crystal & theory & W$_{sep}$ [J m-2] & shortest distance across the interface [Å] & contact potential difference Φ(film) − Φ(substrate) [eV] \\
\hline
Imm2 Cu2GeTe3(010) on Fddd TiSi2(010) & r²SCAN+rVV10 & 1.50 & 2.25 & 0.257 \\